{"compound": "α-gold monoselenide", "method": "optB86b-vdW", "magnetic moment [μB per formula unit]": 0.00}
{"compound": "CaCo₂Si₄O₁₂", "space_group": "C2, monoclinic", "method": "HSE03", "remark": "other calculations of this phase find no net moment", "net moment per formula unit [μB]": 8.00}
{"compound": "potassium vanadium trioxide", "space_group": "R3̄, rhombohedral", "method": "DFT-r2SCAN", "magnetic moment [μB/formula unit]": 0.00}
{"compound": "yttrium oxyselenide", "space_group": "P3̄m1, trigonal", "method": "HSE06+D3", "total spin moment [μB per formula unit]": 0.00}
{"compound": "IrSiTe", "space_group": "P2₁/c, monoclinic", "method": "r2SCANh", "magnetic moment per formula unit [μB]": 0.00}
{"compound": "ZrMnGe", "space_group": "P6̄2m, hexagonal", "method": "DFT-r2SCAN", "total spin moment [μB/formula unit]": 2.87}
{"compound": "Pb3TiO5", "space_group": "P21", "method": "DFT-HSE06", "magnetic moment [μB per formula unit]": 0.00}
{"compound": "Y₃Hg₂", "space_group": "P4/mbm, tetragonal", "method": "DFT-r2SCAN", "total spin moment [μB per formula unit]": 0.00}
{"compound": "nickeline (nickel monoarsenide)", "space_group": "P6₃/mmc, hexagonal", "method": "r2SCAN+rVV10", "magnetic moment [μB per formula unit]": 0.00}
{"compound": "Rh2GaAs", "space_group": "Pmn21", "method": "DFT-r2SCAN", "magnetic moment [μB/formula unit]": 0.00}
{"compound": "TiAl3-type TaGa₃", "method": "DFT-r2SCAN", "total magnetic moment per formula unit [μB]": 0.00}
{"compound": "Li₂CoS₂", "space_group": "P4̄m2, tetragonal", "method": "DFT-r2SCAN", "magnetic moment per formula unit [μB]": 0.00}
{"compound": "RaTa2N4", "space_group": "Amm2", "method": "DFT-r2SCAN", "net moment [μB/formula unit]": 0.00}
{"compound": "Cu₅Fe", "space_group": "Cmmm, orthorhombic", "method": "DFT-PBEsol", "remark": "doubtful: two programs disagree under PBEsol; another spin order may be lower", "magnetic moment per formula unit [μB]": 2.71}
{"compound": "B2 HfRu", "space_group": "Pm3̄m, cubic", "method": "DFT-r2SCAN", "total spin moment [μB/formula unit]": 0.00}
{"compound": "L12 FeNi3", "space_group": "Pm-3m", "method": "RPBE", "total spin moment per formula unit [μB]": 4.89}
{"compound": "BCN", "space_group": "R3̄m, rhombohedral", "method": "DFT-r2SCAN", "magnetic moment [μB/formula unit]": 0.00}
{"compound": "CaNb₅In₄", "space_group": "P4/mmm, tetragonal", "method": "DFT-r2SCAN", "total magnetic moment per formula unit [μB]": 0.00}
{"compound": "BaAu(CN)3", "space_group": "P21/m", "method": "DFT-r2SCAN", "total magnetic moment [μB/formula unit]": 0.00}
{"compound": "Nb₅Cu₂Si", "space_group": "I4/mcm, tetragonal", "method": "DFT-r2SCAN", "total spin moment [μB per formula unit]": 0.00}
{"compound": "KBaSb", "space_group": "F4̄3m, cubic", "method": "DFT-r2SCAN", "magnetic moment [μB/formula unit]": 0.00}
{"compound": "SrPo₆Te₂", "space_group": "P4/nmm, tetragonal", "method": "DFT-PBEsol", "total magnetic moment [μB/formula unit]": 0.00}
{"compound": "ScAl₂N₃", "space_group": "Cmc2₁, orthorhombic", "method": "DFT-r2SCAN", "total spin moment [μB per formula unit]": 0.00}
{"compound": "AgZn₇Ta₁₆O₄₈", "space_group": "Cm, monoclinic", "method": "r2SCANh", "remark": "the magnetic order is undecided", "magnetic moment [μB per formula unit]": 1.00}